DFT-r2SCAN predicts that Al3InN3P (space group Pm) ((001) in-plane biaxial strain of -2.25%) has a longest distance from P to its first shell of neighbours of 2.310 Å and a strain normal to the (001) plane of 1.644 %.

HSE06+D3 predicts that F3P (space group Ama2) ((100) in-plane biaxial strain of -0.75%) has a longest distance from P to its first shell of neighbours of 1.578 Å and a strain normal to the (100) plane of 0.273 %.